{"compound": "Y3RuZn8", "space_group": "R3m", "method": "DFT (r2SCAN)", "distance to the convex hull [meV/atom]": 82, "cohesive energy [eV per atom]": 2.86, "electronic DOS g(EF) [per eV per atom]": 0.40, "γ_bare [mJ/(mol K²)]": 11.3, "density ρ [g/cc]": 7.14}
{"compound": "Ba2Pd6GeAs", "space_group": "R-3m", "method": "DFT (r2SCAN)", "distance to the convex hull [meV/atom]": 27, "cohesive energy [eV per atom]": 4.24, "electronic DOS g(EF) [per eV per atom]": 0.43, "γ_bare [mJ/(mol K²)]": 10.0, "density ρ [g/cc]": 8.09}
{"compound": "Zr6AlAs2", "space_group": "P-62m", "method": "DFT (r2SCAN)", "distance to the convex hull [meV/atom]": 31, "cohesive energy [eV per atom]": 5.66, "electronic DOS g(EF) [per eV per atom]": 0.26, "γ_bare [mJ/(mol K²)]": 5.49, "density ρ [g/cc]": 6.56}
{"compound": "ZrIr2Co", "space_group": "P4/mmm", "system": "-3.6% biaxial strain in the (100) plane", "method": "PBEsol+DMFT", "γ [mJ/(mol K²)]": 10.480}
{"compound": "2Ha-tantalum diselenide (TaSe2)", "method": "r2SCAN+rVV10", "isochoric molar heat capacity at 50 K [J/(mol K)]": 21.3, "isochoric molar heat capacity at 100 K [J/(mol K)]": 48.0, "isochoric molar heat capacity at 200 K [J/(mol K)]": 66.0, "isochoric molar heat capacity at 298 K [J/(mol K)]": 70.5}
{"compound": "beta-molybdenum disilicide (MoSi2)", "measured": "MoSi2 (C11b, I4/mmm): linear thermal expansion coefficient = 9.4 10⁻⁶/K (single crystal, along c, 300 K); MoSi2 (I4/mmm): heat capacity = 64.86 J/(mol K) (303 K, 97.8% MoSi2, with Fe2O3 impurity); MoSi2 (tetragonal, I4/mmm): linear thermal expansion coefficient = 8.4 10⁻⁶/K (273 to 1273 K), linear thermal expansion coefficient = 8.25 10⁻⁶/K (in the basal plane, 293 to 1343 K)", "method": "DFT (PBEsol)", "minimum optical phonon frequency ω_min at the Γ point (imaginary modes negative) [1/cm]": 193.2, "coefficient of linear expansion at 300 K averaged over the three principal axes [ppm/K]": 6.892, "in-plane (⊥ c) coefficient of linear thermal expansion at 300 K [ppm/K]": 7.662, "linear thermal expansivity along c at 300 K [ppm/K]": 5.352, "average Grüneisen parameter at 300 K": 1.730, "constant-pressure heat capacity (Cp) at 300 K [J/(mol K)]": 63.90}
{"compound": "LaAu4Ga3", "space_group": "P4/mmm", "method": "DFT (r2SCAN)", "distance to the convex hull [meV/atom]": 37, "cohesive energy [eV per atom]": 3.78, "electronic DOS g(EF) [per eV per atom]": 0.44, "γ_bare [mJ/(mol K²)]": 8.40, "density ρ [g/cc]": 11.72, "E_form (SOC) [eV per atom]": -0.521}
{"compound": "Sc4MoAl3", "space_group": "Fmmm", "method": "PBEsol+DMFT", "γ [mJ/(mol K²)]": 7.648}
{"compound": "CaAu4Al2", "space_group": "I4/mmm", "method": "DFT (r2SCAN)", "distance to the convex hull [meV/atom]": 29, "cohesive energy [eV per atom]": 3.87, "electronic DOS g(EF) [per eV per atom]": 0.28, "γ_bare [mJ/(mol K²)]": 4.62, "density ρ [g/cc]": 11.47, "E_form (SOC) [eV per atom]": -0.609}
{"compound": "ZrVTe4", "space_group": "P2/m", "system": "sheet, 2 layers", "method": "PBEsol+DMFT", "γ [mJ/(mol K²)]": 38.322}
{"compound": "ordered CaMg1.5Cd0.5", "space_group": "P63/mmc", "method": "DFT (r2SCAN)", "distance to the convex hull [meV/atom]": 0.0, "cohesive energy [eV per atom]": 1.95, "electronic DOS g(EF) [per eV per atom]": 0.53, "γ_bare [mJ/(mol K²)]": 3.72, "density ρ [g/cc]": 2.73}
{"compound": "RhPdCu3", "space_group": "Cm", "method": "DFT (r2SCAN)", "distance to the convex hull [meV/atom]": 69, "cohesive energy [eV per atom]": 4.26, "electronic DOS g(EF) [per eV per atom]": 0.64, "γ_bare [mJ/(mol K²)]": 7.55, "density ρ [g/cc]": 10.43}
{"compound": "Mg2AgInS4", "space_group": "Cm", "method": "PET-OMAD-S (machine-learned potential)", "minimum optical phonon frequency ω_min at the Γ point (imaginary modes negative) [1/cm]": 33.09, "coefficient of linear expansion at 300 K averaged over the three principal axes [ppm/K]": 0.962, "average Grüneisen parameter at 300 K": 0.095, "constant-pressure heat capacity (Cp) at 300 K [J/(mol K)]": 180.80, "entropy at 298.15 K [J/(mol K)]": 261.76}
{"compound": "Rh3Ir2", "space_group": "P21/m", "method": "DFT (r2SCAN)", "distance to the convex hull [meV/atom]": 3, "cohesive energy [eV per atom]": 6.14, "electronic DOS g(EF) [per eV per atom]": 1.10, "γ_bare [mJ/(mol K²)]": 13.00, "density ρ [g/cc]": 16.56, "E_form (SOC) [eV per atom]": -0.033}
{"compound": "HfZr2MoN4", "space_group": "P3m1", "method": "PBEsol+DMFT", "γ [mJ/(mol K²)]": 10.192}
{"compound": "CoPd3Pt3", "space_group": "R3m", "method": "PBEsol+DMFT", "γ [mJ/(mol K²)]": 80.29}
{"compound": "Mg3Ta2O8", "space_group": "Cmce", "method": "DFT (r2SCAN)", "vibrational contribution to the entropy at 50 K [J/(mol K)]": 13, "vibrational contribution to the entropy at 100 K [J/(mol K)]": 52, "vibrational contribution to the entropy at 200 K [J/(mol K)]": 148, "vibrational contribution to the entropy at 298 K [J/(mol K)]": 233, "vibrational contribution to the entropy at 600 K [J/(mol K)]": 422, "vibrational contribution to the entropy at 1000 K [J/(mol K)]": 580}
{"compound": "Ti2Ta5", "space_group": "R-3m", "system": "uniaxial strain ∥ [11-20]: +1%", "method": "PBEsol+DMFT", "γ [mJ/(mol K²)]": 31.129}
{"compound": "Sc3In", "space_group": "Pm-3m", "measured": "Sc3In (hexagonal, P63/mmc): density = 4.38 g/cm³", "method": "DFT (r2SCAN)", "distance to the convex hull [meV/atom]": 17, "cohesive energy [eV per atom]": 3.98, "electronic DOS g(EF) [per eV per atom]": 0.60, "γ_bare [mJ/(mol K²)]": 5.68, "density ρ [g/cc]": 4.48}
{"compound": "ZrW2", "space_group": "Fd-3m", "method": "DFT (r2SCAN)", "vibrational contribution to the entropy at 50 K [J/(mol K)]": 7.2, "vibrational contribution to the entropy at 100 K [J/(mol K)]": 30.9, "vibrational contribution to the entropy at 200 K [J/(mol K)]": 71.7, "vibrational contribution to the entropy at 298 K [J/(mol K)]": 99.3, "vibrational contribution to the entropy at 600 K [J/(mol K)]": 150.3, "vibrational contribution to the entropy at 1000 K [J/(mol K)]": 188.1}
{"compound": "TbNiGa", "space_group": "Pnma", "method": "DFT (r2SCAN)", "distance to the convex hull [meV/atom]": 0.0, "electronic DOS g(EF) [per eV per atom]": 0.59, "γ_bare [mJ/(mol K²)]": 4.17, "density ρ [g/cc]": 8.95}
{"compound": "Mg3Ni2Ga3", "space_group": "Cmcm", "method": "DFT (r2SCAN)", "distance to the convex hull [meV/atom]": 55, "cohesive energy [eV per atom]": 3.15, "electronic DOS g(EF) [per eV per atom]": 0.38, "γ_bare [mJ/(mol K²)]": 7.12, "density ρ [g/cc]": 5.08}
{"compound": "Ti2VTe4", "space_group": "C2/m", "method": "r2SCAN+rVV10", "distance to the convex hull [meV/atom]": 0.0, "cohesive energy [eV per atom]": 4.36, "electronic DOS g(EF) [per eV per atom]": 0.21, "γ_bare [mJ/(mol K²)]": 3.43, "density ρ [g/cc]": 6.36, "E_form (SOC) [eV per atom]": -0.810}
{"compound": "Hg2SnI2", "space_group": "Cmmm", "method": "r2SCAN+rVV10", "distance to the convex hull [meV/atom]": 62, "cohesive energy [eV per atom]": 1.82, "electronic DOS g(EF) [per eV per atom]": 0.07, "γ_bare [mJ/(mol K²)]": 0.85, "density ρ [g/cc]": 7.14, "E_form (SOC) [eV per atom]": -0.227}